Simulation summary

[r2SCAN] tetragonal NiPtS2 (121) surface in No. 84, without spin polarization: surface formation energy = 0.9 J/m²
[HSE06] monoclinic La4SnPbO10 in No. 10: mean atomic volume = 14 Å3/atom
[r2SCAN+rVV10] PtTi2S3Se3 in P3m1: mean atomic volume = 21 Å3/atom
[r2SCAN] wolframite-type gallium tantalate (010) surface, 2 O termination above Ga: ESS − EV (filled surface states) = 0.14 eV, average surface stress (fxx + fyy)/2 (positive in tension) = 2.4 N/m